Simulation summary

With GFN1-xTB (tight binding), we obtain for SnSi2 (space group I41/amd) (-2.25% biaxial strain in the (001) plane, other dimensions held) an energy relative to the unstrained structure of 13.79 meV/atom and an avg. in-plane stress (+ = tension) of -4.128 GPa. With DFT-r2SCAN, we obtain for hexagonal zinc metatitanate (+1.2% equibiaxial strain in (0001)) an energy relative to the unstrained structure of 3.907 meV/atom and an avg. in-plane stress (+ = tension) of 5.016 GPa. With DFT-PBEsol, we obtain for ScInN2 (space group I41/amd) (-0.75% biaxial strain in the (001) plane) an energy relative to the unstrained structure of 1.475 meV/atom and an avg. in-plane stress (+ = tension) of -2.492 GPa. Calculations on FePd7 (space group Fm-3m) (+1.5% biaxial strain in the (110) plane) with MEAM (force field) yield an energy relative to the unstrained structure of 4.972 meV/atom and an avg. in-plane stress (+ = tension) of 3.640 GPa. With MACE-MPA-0 (machine-learned potential), we obtain for In2CS (space group I-42d, No. 122) (under uniaxial strain of +1.5% in the [110] direction) an energy relative to the unstrained structure of 0.946 meV/atom and a uniaxial normal stress (compression negative) of 0.953 GPa. Calculations on 4H-germanium (ε_biax = +3.6% in the (11-20) plane, all other strains zero) with PET-MAD-S 1.6 (machine-learned potential) yield an energy relative to the unstrained structure of 24.94 meV/atom and an avg. in-plane stress (+ = tension) of 4.505 GPa. Calculations on rhombohedral bismuth selenide (under uniaxial strain of -1.2% in the [11-20] direction) with r2SCAN+D3(BJ) yield an energy relative to the unstrained structure of 0.870 meV/atom and a uniaxial normal stress (compression negative) of -0.802 GPa. Calculations on Rb4HCl2Br (space group P2/m, No. 10) (under uniaxial strain of -0.5% in the [100] direction) with DFT-r2SCAN yield an energy relative to the unstrained structure of 0.042 meV/atom and a uniaxial normal stress (compression negative) of -0.075 GPa. With DFT-r2SCAN, we obtain for MgCdZn4Se2Te4 (space group C222) (+1.2% shear strain between [100] and [010]) an energy relative to the unstrained structure of 0.332 meV/atom and a σ_shear of 0.313 GPa. Calculations on copper(I) dicyanamide (space group Cmcm, No. 63) (shear strain of +2.4% between the [001] and [100] directions) with PET-MAD-S 1.6+D3(BJ) (machine-learned potential) yield an energy relative to the unstrained structure of 0.071 meV/atom and a σ_shear of 0.065 GPa. With DFT-r2SCAN, we obtain for YWN3 (space group Pm) (-1.2% biaxial strain in the (001) plane) an energy relative to the unstrained structure of 3.713 meV/atom and an avg. in-plane stress (+ = tension) of -3.077 GPa. With DFT-PBEsol, we obtain for Sc3GaN4 (space group Cmmm) (-0.5% biaxial strain in the (010) plane) an energy relative to the unstrained structure of 0.754 meV/atom and an avg. in-plane stress (+ = tension) of -2.063 GPa.